Y3ZnGa3Sn2 (P-62m) was studied in r²SCAN, where its real part of the relative permittivity at 633 nm equals 1.7 and its imaginary relative permittivity (2nk) at 633 nm equals 28. Within r²SCAN, Sc2CSb (P63/mmc) is found to have a real part of the relative permittivity at 633 nm of 2.5 and an imaginary relative permittivity (2nk) at 633 nm of 13. Y2Rh3IrP4 (P-4m2) was studied in r²SCAN, where its real part of the relative permittivity at 633 nm equals 2.1 and its imaginary relative permittivity (2nk) at 633 nm equals 17. Within r²SCAN, NbV3C2 (Imma) is found to have a real part of the relative permittivity at 633 nm of 3.1 and an imaginary relative permittivity (2nk) at 633 nm of 22. LaGe2 (Cmmm) was studied in r²SCAN, where its real part of the relative permittivity at 633 nm equals -1.5 and its imaginary relative permittivity (2nk) at 633 nm equals 14. Within r²SCAN, Y2Ni3AuSi4 (P-4m2) is found to have a real part of the relative permittivity at 633 nm of 0.19 and an imaginary relative permittivity (2nk) at 633 nm of 13. NbGeSb (P4/nmm) was studied in r²SCAN, where its real part of the relative permittivity at 633 nm equals 22 and its imaginary relative permittivity (2nk) at 633 nm equals 17. TiSe2 (R-3m) was studied in r²SCAN+rVV10, where its real part of the relative permittivity at 633 nm equals -0.90 and its imaginary relative permittivity (2nk) at 633 nm equals 7.8. Within r²SCAN+rVV10, Te (R-3m) is found to have a real part of the relative permittivity at 633 nm of -32 and an imaginary relative permittivity (2nk) at 633 nm of 2.4. Within r²SCAN, CaCuGa4 (Cmcm) is found to have a real part of the relative permittivity at 633 nm of -22 and an imaginary relative permittivity (2nk) at 633 nm of 33. ErIrGa (Pnma) was studied in r²SCAN, where its real part of the relative permittivity at 633 nm equals -0.25 and its imaginary relative permittivity (2nk) at 633 nm equals 18. Within r²SCAN+rVV10, Y6Ge2SiSe3 (C2/m) is found to have a real part of the relative permittivity at 633 nm of 4.6 and an imaginary relative permittivity (2nk) at 633 nm of 10. Zr2TiPtN (P4/mmm) was studied in r²SCAN, where its real part of the relative permittivity at 633 nm equals 0.41 and its imaginary relative permittivity (2nk) at 633 nm equals 18. Ca3Cu2Sn3 (C2/m) was studied in r²SCAN, where its real part of the relative permittivity at 633 nm equals -5.5 and its imaginary relative permittivity (2nk) at 633 nm equals 14. Sc3Ag2Zn (P-3m1) was studied in r²SCAN, where its real part of the relative permittivity at 633 nm equals -1.2 and its imaginary relative permittivity (2nk) at 633 nm equals 9.1. Within r²SCAN+rVV10, CsCd4Sb3 (P4/mmm) is found to have a real part of the relative permittivity at 633 nm of 23 and an imaginary relative permittivity (2nk) at 633 nm of 14. Within r²SCAN, ZrCuP (P4/nmm) is found to have a real part of the relative permittivity at 633 nm of 4.2 and an imaginary relative permittivity (2nk) at 633 nm of 20. CrCo2Zn2 (I4/mmm) was studied in r²SCAN, where its real part of the relative permittivity at 633 nm equals 13 and its imaginary relative permittivity (2nk) at 633 nm equals 32. NiPdAl2 (P4/mmm) was studied in r²SCAN, where its real part of the relative permittivity at 633 nm equals -1.6 and its imaginary relative permittivity (2nk) at 633 nm equals 4.5. Cu3ZrSe4 (Amm2) was studied in r²SCAN, where its real part of the relative permittivity at 633 nm equals 8.6 and its imaginary relative permittivity (2nk) at 633 nm equals 12. Sc5CCl8 (C2/m) was studied in r²SCAN, where its real part of the relative permittivity at 633 nm equals 5.8 and its imaginary relative permittivity (2nk) at 633 nm equals 3.7. Within r²SCAN, ScNbZn6 (P4/mmm) is found to have a real part of the relative permittivity at 633 nm of -5.7 and an imaginary relative permittivity (2nk) at 633 nm of 14. Within r²SCAN, Y2ZrRhPt2Zn3 (Amm2) is found to have a real part of the relative permittivity at 633 nm of -3.0 and an imaginary relative permittivity (2nk) at 633 nm of 17.